Calculated properties

Compound  Space group  Theory  Remark  Total spin moment [μB per formula unit]
Cu2Mn  Cmcm  PBEsol  another spin order may be lower  3.69
Co4FeMnTi2  P4/mmm  r2SCAN  -  10.58
Os4PrAs12  Im-3  r2SCAN  4f moments left out  0.00
Mn3Mg3Se4Te2  P3m1  PBEsol  not the ground state  14.88
TlLaOSe  P4/nmm  r2SCAN  -  0.00
BaY4Ge5  Cmcm  r2SCAN  -  0.00
NiLaGe2  Cmcm  r2SCAN  -  0.00
Cs2Te2  Pbam  r2SCAN  -  0.00